Na6CdI8 (Fm-3m); HSE06; calculated VBM–CBM gap 3.50 eV
Ba2Ca2Sb2O (I4/mmm), calculated at 600 K; r2SCAN+rVV10; third- to second-order force ratio F3/F2 in percent at classical thermal displacements 22; percent of heat-carrying phonon scattering due to four-phonon processes 19; wave-like tunneling share of κL in percent 9
paracelsian-type SrGa2Si2O8, lithium incorporated on the strontium sublattice; r2SCAN with HSE06 band edges (remark: further charges may be stable); (0/-1) thermodynamic transition level above the valence band edge 1.74 eV; (0/-1) thermodynamic transition level below the conduction band edge 4.23 eV
Hf2Fe3Ge (R-3m); r2SCAN; atomic volume 14.6 Å^3/atom